Calculated properties

According to HSEsol, Sc16GaGe7Se32 (space group P-43m) has a cell volume V (Z = 1) of 1389 Å³.